Simulation summary

* MoMnPd4 in P4/mmm, tetragonal: r²SCAN 4d orbital population per Mo atom (occupied states) 5.1, normalized first moment of the occupied Mo 4d projected density of states about EF -2.73 eV, 3d orbital population per Mn atom (occupied states) 5.4, normalized first moment of the occupied Mn 3d projected density of states about EF -3.31 eV, 4d orbital population per Pd atom (occupied states) 9.3, normalized first moment of the occupied Pd 4d projected density of states about EF -3.11 eV
* Y3Ru2Ge4 in C2/m, monoclinic: r²SCAN bare plasma frequency ωpl 2.81 eV, Fermi-surface rms average of vF 3.62 ×10⁵ m/s, interconnect figure of merit ρλ 24.0 ×10⁻¹⁶ Ω m², minimum unscreened plasma frequency 1.99 eV, ħω_p (max) 3.14 eV, best-axis ρλ 18.7 ×10⁻¹⁶ Ω m²
* PbMgBiH in P4/nmm, tetragonal, at the lattice parameters of BaMgBiH: rSCAN theoretical energy band gap 0.00 eV
* SrZr(PO4)2 in P-1, at 600 K: r²SCAN upper cut-off frequency enclosing 50% of the integrated spectral thermal conductivity κ(ω) 57 cm⁻¹, upper cut-off frequency enclosing 90% of the integrated spectral thermal conductivity κ(ω) 489 cm⁻¹
* SrPdCu in P-6m2: r²SCAN width of the hyperbolic region 0.00 eV, average interband ε₂ between 800 and 2500 nm 7.8
* TlNb(PO4)2 in C2/m, monoclinic: r²SCAN distance to the convex hull 0.0 meV per atom, cohesive energy 5.57 eV per atom, density 4.28 g cm⁻³, spin-orbit-corrected formation energy per atom -2.386 eV per atom
* ZrAgB in P-3m1: r²SCAN resistivity × MFP, worst axis 38.0 ×10⁻¹⁶ Ω m²
* Cs4PtP2 in R-3m, rhombohedral: r2SCAN+rVV10 shifted to the HSE06 gap n⊥c (λ = 589 nm) 2.32, refractive index nc at 589 nm 4.24
* VRuPd2 in P4/mmm, tetragonal: PBEsol+DMFT maximum long-time d-shell magnetic moment in the paramagnetic phase 0.262 Bohr magnetons, largest instantaneous d-shell moment m_inst 1.916 Bohr magnetons, quasiparticle mass enhancement 1/Z 1.249
* Ti2SiP3 in P-4m2, tetragonal: r²SCAN mean net atomic charge of Ti from Bader analysis 1.47 e, mean net atomic charge of Si from Bader analysis 0.37 e, mean net atomic charge of P from Bader analysis -1.10 e
* HfZr2SiC4 in P3m1, trigonal: Hartree-Fock theoretical direct band gap 7.498 eV
* C16H11NO3 in P-1, triclinic: r2SCAN+rVV10 electric field gradient Vzz at N -6.24 ×10²¹ V/m², EFG asymmetry parameter η at the N site 0.38, magnitude of the N quadrupole coupling constant 3.09 MHz, highest nuclear quadrupole resonance frequency of nitrogen 2.61 MHz
* AuPaCl6 in P-1, triclinic: HSE06 theoretical min. direct gap 3.24 eV, theoretical electronic band gap Eg with SOC included 2.97 eV, theoretical lowest direct bandgap including spin-orbit interaction 2.97 eV
* InOF (indium oxide fluoride) in Pbcm, orthorhombic: r²SCAN magnitude of the O quadrupole coupling constant 0.953 MHz, highest nuclear quadrupole resonance frequency of oxygen 0.256 MHz, electric field gradient Vzz at F 10.1 ×10²¹ V/m², EFG asymmetry parameter η at the F site 0.02
* RbFeTeO6 in P312, trigonal: r2SCAN+U formation energy -1.31 eV per atom
* Cs2ThCl4I2 in C2/m, monoclinic: r²SCAN theoretical energy band gap 4.31 eV